Within r²SCAN+rVV10, YGdRb2Te4 (space group No. 164) is found to have an E_hull of 3 meV/atom, a cohesion energy of 4.18 eV per atom, a crystal density of 5.19 g/cm³ and an E_form (SOC) of -1.636 eV per atom.

galena (PbS) (space group No. 225) was studied in r²SCAN+rVV10, where its E_hull equals 0.0 meV/atom, its cohesion energy equals 3.76 eV per atom, its crystal density equals 7.58 g/cm³ and its E_form (SOC) equals -0.551 eV per atom. Measurements on PbS (Fm-3m) find a cohesive energy of 2.947 eV per atom (NaCl type), a density of 7.6 g/cm³ (rock salt, 300 K) and a formation enthalpy of -100.42 kJ/mol (galena, 298 K).